Calculated properties

We ran HSE06 + SOC on conduction electrons in keutschite (AgCu₂AsS₄) and found that its highest power factor over relaxation time (with a coefficient of at least 100 microvolt per K, 300 K) is 6.5 ×10¹⁰ W/(m K² s).
When conduction electrons in ordered Mg₀.₂Hg₀.₄Cd₀.₄Te in I4̄m2 is calculated with r2SCAN + SOC (remark: The undoped crystal's own electrons and holes change the coefficient by 10 μV/K or more up to 10¹⁸ per cm³ at 900 K, and the second set's often at heavier doping and lower temperature too. Those values hang on the gap, and on giving electrons and holes the same relaxation time. r2SCAN usually makes a gap too narrow. HSE06 gives these bands a gap of 0.77 eV), the highest power factor over relaxation time (300 K) is 0.95 ×10¹⁰ W/(m K² s), the highest power factor over relaxation time (600 K) is 2.6 ×10¹⁰ W/(m K² s) and the highest power factor over relaxation time (900 K) is 4.6 ×10¹⁰ W/(m K² s).
We ran HSE06 + SOC on free holes in In1 La1 O6 W1 in P3̄1c (remark: The holes are so heavy that they may hop rather than move in bands, which the calculation assumes) and found that its highest power factor over relaxation time (300 K) is 14 ×10¹⁰ W/(m K² s), its highest power factor over relaxation time (600 K) is 18 ×10¹⁰ W/(m K² s) and its highest power factor over relaxation time (900 K) is 18 ×10¹⁰ W/(m K² s).
When conduction electrons in Ba5 Sr1 Te6 in C2/m is calculated with HSE06 + SOC, the highest power factor over relaxation time (300 K) is 10 ×10¹⁰ W/(m K² s), the highest power factor over relaxation time (600 K) is 26 ×10¹⁰ W/(m K² s) and the highest power factor over relaxation time (900 K) is 45 ×10¹⁰ W/(m K² s).
When conduction electrons in As1 Rh1 Se1 in P2₁3 is calculated with r2SCAN + SOC (remark: The undoped crystal's own electrons and holes change the coefficient by 10 μV/K or more up to 10¹⁹ per cm³ at 900 K, and the second set's often at heavier doping and lower temperature too. Those values hang on the gap, and on giving electrons and holes the same relaxation time. r2SCAN usually makes a gap too narrow. HSE06 gives these bands a gap of 1.47 eV), the highest power factor over relaxation time (300 K) is 31 ×10¹⁰ W/(m K² s), the highest power factor over relaxation time (600 K) is 80 ×10¹⁰ W/(m K² s) and the highest power factor over relaxation time (900 K) is 120 ×10¹⁰ W/(m K² s).
We ran r2SCAN + SOC on electrons in Na2Cu4S3 in C2/m (remark: The undoped crystal's own electrons and holes change the coefficient by 10 μV/K or more up to 10¹⁸ per cm³ at 300 K, up to 10²⁰ at 600 K and up to 10²⁰ at 900 K, and the second set's often at heavier doping and lower temperature too. Those values, of which some even have their sign reversed, hang on the gap, and on giving electrons and holes the same relaxation time. r2SCAN usually makes a gap too narrow. HSE06 gives these bands a gap of 0.78 eV) and found that its highest power factor over relaxation time (with a coefficient of at least 100 microvolt per K, 300 K) is 2.8 ×10¹⁰ W/(m K² s).
When free holes in Ba3 O9 Sc2 Te1 in P6₃mc is calculated with HSE06 + SOC, the highest power factor over relaxation time (300 K) is 11 ×10¹⁰ W/(m K² s), the highest power factor over relaxation time (600 K) is 26 ×10¹⁰ W/(m K² s) and the highest power factor over relaxation time (900 K) is 34 ×10¹⁰ W/(m K² s).
When conduction electrons in Si1 Te3 Y1 in P3̄1m is calculated with HSE06 + SOC, the highest power factor over relaxation time (300 K) is 9.5 ×10¹⁰ W/(m K² s), the highest power factor over relaxation time (600 K) is 24 ×10¹⁰ W/(m K² s) and the highest power factor over relaxation time (900 K) is 36 ×10¹⁰ W/(m K² s).
We ran HSE06 + SOC on conduction electrons in Cu2 S2 Se2 Sn1 Zn1 in Fmm2 and found that its highest power factor over relaxation time (300 K) is 3.4 ×10¹⁰ W/(m K² s), its highest power factor over relaxation time (600 K) is 11 ×10¹⁰ W/(m K² s) and its highest power factor over relaxation time (900 K) is 22 ×10¹⁰ W/(m K² s).
We ran r2SCAN + SOC on electrons in cubic GeTe in Fm-3m (remark: The undoped crystal's own electrons and holes change the coefficient by 10 μV/K or more up to 10¹⁹ per cm³ at 300 K, up to 10²⁰ at 600 K and up to 10²⁰ at 900 K, and the second set's often at heavier doping and lower temperature too. Those values, of which some even have their sign reversed, hang on the gap, and on giving electrons and holes the same relaxation time. r2SCAN can close a real gap. HSE06 gives these bands a gap of 0.29 eV) and found that its highest power factor over relaxation time (300 K) is 62 ×10¹⁰ W/(m K² s), its highest power factor over relaxation time (600 K) is 220 ×10¹⁰ W/(m K² s) and its highest power factor over relaxation time (900 K) is 410 ×10¹⁰ W/(m K² s).
We ran HSE06 + SOC on conduction electrons in Mg1 Pt2 Sb2 Zr1 in I4̄2d and found that its highest power factor over relaxation time (with a coefficient of at least 100 microvolt per K, 300 K) is 1.4 ×10¹⁰ W/(m K² s).
We ran r2SCAN + SOC on holes in Na2ZnV2O7 in P-421m and found that its highest power factor over relaxation time (300 K) is 7.9 ×10¹⁰ W/(m K² s), its highest power factor over relaxation time (600 K) is 14 ×10¹⁰ W/(m K² s) and its highest power factor over relaxation time (900 K) is 17 ×10¹⁰ W/(m K² s).
We ran r2SCAN + SOC on conduction electrons in F8 Na3 Pa1 in I4/mmm (remark: The electrons are so heavy that they may hop rather than move in bands, which the calculation assumes) and found that its highest power factor over relaxation time (300 K) is 1.1 ×10¹⁰ W/(m K² s), its highest power factor over relaxation time (600 K) is 0.60 ×10¹⁰ W/(m K² s) and its highest power factor over relaxation time (900 K) is 0.41 ×10¹⁰ W/(m K² s).
We ran HSE06 + SOC on electrons in LiZnPO4·H2O in Pna21 and found that its highest power factor over relaxation time (300 K) is 3.0 ×10¹⁰ W/(m K² s), its highest power factor over relaxation time (600 K) is 8.4 ×10¹⁰ W/(m K² s) and its highest power factor over relaxation time (900 K) is 16 ×10¹⁰ W/(m K² s).
When free holes in F6 Li2 Pt1 in P4₂/mnm is calculated with r2SCAN + SOC (remark: The holes are so heavy that they may hop rather than move in bands, which the calculation assumes), the highest power factor over relaxation time (300 K) is 3.2 ×10¹⁰ W/(m K² s), the highest power factor over relaxation time (600 K) is 2.0 ×10¹⁰ W/(m K² s) and the highest power factor over relaxation time (900 K) is 1.4 ×10¹⁰ W/(m K² s).
We ran HSE06 + SOC on electrons in SiO2 in P6322 and found that its highest power factor over relaxation time (300 K) is 3.1 ×10¹⁰ W/(m K² s), its highest power factor over relaxation time (600 K) is 8.8 ×10¹⁰ W/(m K² s) and its highest power factor over relaxation time (900 K) is 16 ×10¹⁰ W/(m K² s).
We ran r2SCAN + SOC on free holes in N6 Ta3 Y1 in P2₁/m (remark: The undoped crystal's own electrons and holes change the coefficient by 10 μV/K or more up to 10¹⁹ per cm³ at 900 K, and the second set's often at heavier doping and lower temperature too. Those values hang on the gap, and on giving electrons and holes the same relaxation time. r2SCAN usually makes a gap too narrow. HSE06 gives these bands a gap of 1.29 eV) and found that its highest power factor over relaxation time (300 K) is 8.5 ×10¹⁰ W/(m K² s), its highest power factor over relaxation time (600 K) is 21 ×10¹⁰ W/(m K² s) and its highest power factor over relaxation time (900 K) is 30 ×10¹⁰ W/(m K² s).
We ran HSE06 + SOC on free holes in O8 Sr3 V2 in R3̄m and found that its highest power factor over relaxation time (300 K) is 29 ×10¹⁰ W/(m K² s), its highest power factor over relaxation time (600 K) is 42 ×10¹⁰ W/(m K² s) and its highest power factor over relaxation time (900 K) is 43 ×10¹⁰ W/(m K² s).
We ran r2SCAN + SOC on free holes in O4 Sn1 Sr2 in Cmce (remark: The holes are so heavy that they may hop rather than move in bands, which the calculation assumes) and found that its highest power factor over relaxation time (300 K) is 14 ×10¹⁰ W/(m K² s), its highest power factor over relaxation time (600 K) is 18 ×10¹⁰ W/(m K² s) and its highest power factor over relaxation time (900 K) is 19 ×10¹⁰ W/(m K² s).
We ran r2SCAN + SOC on conduction electrons in La2 O5 Si1 in C2/c and found that its highest power factor over relaxation time (300 K) is 3.1 ×10¹⁰ W/(m K² s), its highest power factor over relaxation time (600 K) is 6.3 ×10¹⁰ W/(m K² s) and its highest power factor over relaxation time (900 K) is 6.9 ×10¹⁰ W/(m K² s).
When free holes in Ge2 K2 O7 Zr1 in C2/c is calculated with HSE06 + SOC, the highest power factor over relaxation time (300 K) is 10 ×10¹⁰ W/(m K² s), the highest power factor over relaxation time (600 K) is 15 ×10¹⁰ W/(m K² s) and the highest power factor over relaxation time (900 K) is 17 ×10¹⁰ W/(m K² s).
We ran HSE06 + SOC on free holes in stillwellite-type BaBPO₅ and found that its highest power factor over relaxation time (300 K) is 8.2 ×10¹⁰ W/(m K² s), its highest power factor over relaxation time (600 K) is 12 ×10¹⁰ W/(m K² s) and its highest power factor over relaxation time (900 K) is 12 ×10¹⁰ W/(m K² s).
We ran HSE06 + SOC on holes in SrAg2Se2 in P-3m1 and found that its highest power factor over relaxation time (300 K) is 8.1 ×10¹⁰ W/(m K² s), its highest power factor over relaxation time (600 K) is 27 ×10¹⁰ W/(m K² s) and its highest power factor over relaxation time (900 K) is 52 ×10¹⁰ W/(m K² s).
When electrons in PdS2 in C2/m is calculated with r2SCAN + SOC (remark: The undoped crystal's own electrons and holes change the coefficient by 10 μV/K or more up to 10¹⁹ per cm³ at 300 K, up to 10²⁰ at 600 K and up to 10²⁰ at 900 K, and the second set's often at heavier doping and lower temperature too. Those values hang on the gap, and on giving electrons and holes the same relaxation time. r2SCAN usually makes a gap too narrow. HSE06 gives these bands a gap of 0.84 eV), the highest power factor over relaxation time (300 K) is 18 ×10¹⁰ W/(m K² s), the highest power factor over relaxation time (600 K) is 53 ×10¹⁰ W/(m K² s) and the highest power factor over relaxation time (900 K) is 88 ×10¹⁰ W/(m K² s).
We ran HSE06 + SOC on free holes in Ba1 Ge7 P12 in R3̄ and found that its highest power factor over relaxation time (with a coefficient of at least 100 microvolt per K, 300 K) is 11 ×10¹⁰ W/(m K² s).
When electrons in BaAgAuGeSe4 in C2 is calculated with r2SCAN + SOC (remark: The undoped crystal's own electrons and holes change the coefficient by 10 μV/K or more up to 10¹⁸ per cm³ at 600 K and up to 10¹⁹ at 900 K, and the second set's often at heavier doping and lower temperature too. Those values hang on the gap, and on giving electrons and holes the same relaxation time. r2SCAN usually makes a gap too narrow. HSE06 gives these bands a gap of 0.81 eV), the highest power factor over relaxation time (300 K) is 8.3 ×10¹⁰ W/(m K² s), the highest power factor over relaxation time (600 K) is 19 ×10¹⁰ W/(m K² s) and the highest power factor over relaxation time (900 K) is 28 ×10¹⁰ W/(m K² s).
When holes in ZnBeSe2 in P-4m2 is calculated with r2SCAN + SOC, the highest power factor over relaxation time (300 K) is 7.0 ×10¹⁰ W/(m K² s), the highest power factor over relaxation time (600 K) is 25 ×10¹⁰ W/(m K² s) and the highest power factor over relaxation time (900 K) is 53 ×10¹⁰ W/(m K² s).
When holes in NaAlSi3O8 in P-1 is calculated with r2SCAN + SOC (remark: The holes are so heavy that they may hop rather than move in bands, which the calculation assumes), the highest power factor over relaxation time (300 K) is 8.5 ×10¹⁰ W/(m K² s), the highest power factor over relaxation time (600 K) is 10 ×10¹⁰ W/(m K² s) and the highest power factor over relaxation time (900 K) is 9.9 ×10¹⁰ W/(m K² s).
We ran r2SCAN + SOC on conduction electrons in Mg1 N4 Sr2 W1 in Pmmn and found that its highest power factor over relaxation time (300 K) is 6.8 ×10¹⁰ W/(m K² s), its highest power factor over relaxation time (600 K) is 16 ×10¹⁰ W/(m K² s) and its highest power factor over relaxation time (900 K) is 26 ×10¹⁰ W/(m K² s).
We ran HSE06 + SOC on free holes in Be1 P2 in P4₁2₁2 and found that its highest power factor over relaxation time (300 K) is 9.9 ×10¹⁰ W/(m K² s), its highest power factor over relaxation time (600 K) is 25 ×10¹⁰ W/(m K² s) and its highest power factor over relaxation time (900 K) is 42 ×10¹⁰ W/(m K² s).
When conduction electrons in B1 N3 Sr3 in P4/mmm is calculated with HSE06 + SOC, the highest power factor over relaxation time (with a coefficient of at least 100 microvolt per K, 900 K) is 13 ×10¹⁰ W/(m K² s).
We ran HSE06 + SOC on free holes in Pt1 Sn1 Te1 in Pca2₁ and found that its highest power factor over relaxation time (300 K) is 24 ×10¹⁰ W/(m K² s), its highest power factor over relaxation time (600 K) is 62 ×10¹⁰ W/(m K² s) and its highest power factor over relaxation time (900 K) is 88 ×10¹⁰ W/(m K² s).